Calculated properties

r2SCAN meta-GGA gives Hf2Co in I4/mcm a 11 component of the elastic stiffness tensor in Voigt notation of 190 GPa, a 12 component of the elastic stiffness tensor in Voigt notation of 157 GPa, a 13 component of the elastic stiffness tensor in Voigt notation of 67.6 GPa, a 33 component of the elastic stiffness tensor in Voigt notation of 219 GPa, a 44 component of the elastic stiffness tensor in Voigt notation of 40.4 GPa and a 66 component of the elastic stiffness tensor in Voigt notation of 50.6 GPa.